Compound  Space group  Functional  Result
In4NP2Sb  P-4m2  PET-OMat-S (machine-learned potential)  volume of the unit cell (8 atoms) 204.2 Å³
Zr2PtNiGe4  Pm  GGA-PBEsol  volume of the unit cell 136.1 Å³; number of formula units Z 1; volume per atom 17.01 Å³
Ir₂Os  Cmcm  r2SCAN+rVV10  volume of the unit cell 336.7 Å³; number of atoms in the cell 24
Pd2Zn5  P4/mbm  r²SCAN  volume of the unit cell 208.8 Å³; number of formula units Z 2
AlO₃Sc  R32  GGA-PBE  volume of the unit cell (hexagonal axes) 309.2 Å³; number of formula units Z 6; volume per atom 10.31 Å³
Cd₄HgSeTe₄  R3m  PET-OMAD-S+D3(BJ) (machine-learned potential)  volume of the unit cell (hexagonal axes) 955.5 Å³; number of formula units Z 3
AlB₃P₄  P4̄3m  revPBE+D3  volume of the unit cell 110.8 Å³; number of formula units Z 1; volume per atom 13.84 Å³
AuLaSTe  Pbcm  r2SCAN+rVV10  volume of the unit cell 401.9 Å³; number of atoms in the cell 16
Ir5Co  Cmmm  SevenNet-0 (machine-learned potential)  volume of the unit cell 168.0 Å³; number of formula units Z 2
Se  P3₁21  PBEsol+D4  volume of the unit cell (3 atoms) 68.57 Å³; volume per atom 22.86 Å³
CdMg₂Te₄Zn  Cm  PET-OMAD-S (machine-learned potential)  volume of the unit cell 514.9 Å³; number of atoms in the cell 16
zinc-blende GaSb  -  DFT-LDA  volume of the unit cell 222.1 Å³; number of atoms in the cell 8; volume per atom 27.77 Å³
Pd₂YZn  P4/mmm  HSEsol  volume of the unit cell (4 atoms) 69.11 Å³
AlB2-type B₂Ta  -  WC  volume of the unit cell (3 atoms) 27.24 Å³; volume per atom 9.079 Å³
Fe₂NiPt₃  C2/m  r²SCAN  volume of the unit cell (Z = 2) 164.4 Å³; volume per atom 13.70 Å³
CoAl  P213  EAM (force field)  volume of the unit cell 111.7 Å³; number of atoms in the cell 8